DFT results

compound	space group	system	functional	remark	result
LuZr2NiPt2Sn2Bi	C2221	(311) surface, no spin	r2SCAN	may be polar	surface energy σ 1.61 J/m²
Nb₇W	I4/mmm	-	r2SCAN	-	ħω_p (intraband, unscreened) 7.77 eV; lowest unscreened intraband plasma energy over electric-field directions 7.10 eV; lowest plasmon energy 11.20 eV; plasmonic figure of merit −ε′/ε″ at 633 nm 0.10; solar absorptance of an opaque sample 31 %; luminous transmittance of a 10 nm thick film 20 %